In10RhS10 (space group Pbam, #55) / r2SCAN+rVV10 / convex hull distance ΔE_hull: 66 meV atom⁻¹ / atomisation energy per atom: 3.64 eV per atom / D(E_F): 0.04 per eV per atom / band-structure Sommerfeld coefficient γ_band: 1.9 mJ/(mol K²) / mass per unit volume: 5.11 g/cc
AgGa2Al3 (space group C2/m, #12) / r2SCAN / convex hull distance ΔE_hull: 77 meV atom⁻¹ / atomisation energy per atom: 3.16 eV per atom / D(E_F): 0.38 per eV per atom / band-structure Sommerfeld coefficient γ_band: 5.46 mJ/(mol K²) / mass per unit volume: 5.50 g/cc
SrYGa (space group Cmcm, #63) / r2SCAN / convex hull distance ΔE_hull: 83 meV atom⁻¹ / atomisation energy per atom: 3.34 eV per atom / D(E_F): 0.62 per eV per atom / band-structure Sommerfeld coefficient γ_band: 4.41 mJ/(mol K²) / mass per unit volume: 3.98 g/cc
ScV2O4 (space group I4_1/amd, #141) / r2SCAN / convex hull distance ΔE_hull: 34 meV atom⁻¹ / atomisation energy per atom: 6.48 eV per atom / D(E_F): 0.15 per eV per atom / band-structure Sommerfeld coefficient γ_band: 2.45 mJ/(mol K²) / mass per unit volume: 4.45 g/cc
Yb8Ge3Sb5 (space group I4/mmm, #139) / r2SCAN+rVV10 / convex hull distance ΔE_hull: 5 meV atom⁻¹ / atomisation energy per atom: 3.84 eV per atom / D(E_F): 1.64 per eV per atom / band-structure Sommerfeld coefficient γ_band: 61.8 mJ/(mol K²) / mass per unit volume: 8.71 g/cc
BaRu2Si2 (space group I4/mmm, #139) / r2SCAN / convex hull distance ΔE_hull: 33 meV atom⁻¹ / atomisation energy per atom: 5.48 eV per atom / D(E_F): 0.33 per eV per atom / band-structure Sommerfeld coefficient γ_band: 3.85 mJ/(mol K²) / mass per unit volume: 6.35 g/cc
Cr3Ni2N (space group P4_132, #213) / r2SCAN / convex hull distance ΔE_hull: 67 meV atom⁻¹ / atomisation energy per atom: 4.31 eV per atom / D(E_F): 0.66 per eV per atom / band-structure Sommerfeld coefficient γ_band: 9.36 mJ/(mol K²) / mass per unit volume: 7.38 g/cc
HfNi11P (space group C2/m, #12) / r2SCAN / convex hull distance ΔE_hull: 67 meV atom⁻¹ / atomisation energy per atom: 4.91 eV per atom / D(E_F): 1.01 per eV per atom / band-structure Sommerfeld coefficient γ_band: 31.1 mJ/(mol K²) / mass per unit volume: 9.69 g/cc / SOC-corrected formation energy: -0.225 eV per atom